First-principles data

Compound & Space group & Method & Remark & Result \\
\hline
Rb4PCl & Pmn21 & PBEsol & - & conventional cell volume (12 atoms) 475.1 Å³ \\
Sc2BiF3 & Cmcm & r²SCAN+rVV10 & - & conventional cell volume 414.7 Å³; number of atoms in the cell 24 \\
Hg2Be2Se3Te & Cm & PET-OMat-S (machine-learned potential) & - & conventional cell volume 396.5 Å³; number of formula units Z 2; volume per atom 24.78 Å³ \\
SnAg2CoTe4 & I-42m & r2SCAN & not the ground state & conventional cell volume (16 atoms) 503.3 Å³ \\
Zn3BeS2Se2 & R3m & PBEsol & - & conventional cell volume (hexagonal axes) 465.5 Å³; number of formula units Z 3 \\
Y4AsS3 & I4/mmm & PET-MAD-S 1.6 (machine-learned potential) & - & conventional cell volume (Z = 2) 352.0 Å³; volume per atom 22.00 Å³ \\
Al2ScLaO6 & P-3m1 & revTPSS & - & conventional cell volume 119.7 Å³; number of formula units Z 1 \\
Ni2Rh3 & R-3m & SevenNet-l3i5 (machine-learned potential) & - & conventional cell volume (hexagonal axes) 197.5 Å³; number of formula units Z 3 \\
In2SSe2 & R-3m & r²SCAN+D3(BJ) & - & conventional cell volume (hexagonal axes) 367.2 Å³; number of atoms in the cell 15 \\
Al3RuNi & I4mm & r2SCAN & - & conventional cell volume 130.5 Å³; number of atoms in the cell 10 \\
Zn2Lu & Imma & PET-OMAD-S (machine-learned potential) & - & conventional cell volume (Z = 4) 217.9 Å³ \\
ZrNbMo2Cr4C4 & I4mm & HISS & - & conventional cell volume 268.4 Å³; number of atoms in the cell 24 \\
Mg6ScY & P-6m2 & r2SCAN & - & conventional cell volume (8 atoms) 191.7 Å³; volume per atom 23.96 Å³ \\
ZnLiNaS2 & P3m1 & PBEsol & - & conventional cell volume 89.50 Å³; number of formula units Z 1 \\
Cu3As2O8 & P-1 & r²SCAN+U & - & conventional cell volume 153.3 Å³; number of formula units Z 1 \\
Ag3Sc3Te4Se2 & C2/m & PET-MAD-S 1.6+D3(BJ) (machine-learned potential) & - & conventional cell volume (24 atoms) 584.9 Å³; volume per atom 24.37 Å³ \\